Calculated properties

r2SCAN run on Pd7Bi2SbAs2 in I4/mmm finished: imaginary dielectric function ε_2 (interband only) at 3 eV = 8.1, imaginary dielectric function ε_2 (interband only) at 5 eV = 5.7
r2SCAN+rVV10 run on MnNbTe4 in P2/m finished: resistivity–mean free path product along the worst axis = 51.7 ×10⁻¹⁶ Ω m², current spin polarisation P = 43 %
r2SCAN + spin-orbit coupling run on Mg2ZnCrN4 in I-42m (remark: The undoped crystal's own electrons and holes change the coefficient by 10 μV/K or more up to 10¹⁹ per cm³ at 900 K, and the second set's often at heavier doping and lower temperature too. Those values hang on the gap, and on giving electrons and holes the same relaxation time. r2SCAN usually makes a gap too narrow. HSE06 gives these bands a gap of 1.91 eV) finished: S_undoped(600 K) with DOS scattering = -818 uV/K, S_undoped(900 K) with DOS scattering = -552 uV/K
r2SCAN run on W5Cr in Cmmm (remark: metallic, and in good metals electrons carry most of the heat) finished: bulk-to-shear modulus ratio = 2.01, longitudinal sound velocity v_L = 5.40 km s⁻¹, transverse sound velocity = 2.95 km s⁻¹, mean sound speed = 3.29 km s⁻¹, Debye temperature θ_D = 395 K, minimum lattice contribution to the thermal conductivity = 1.0 W m⁻¹ K⁻¹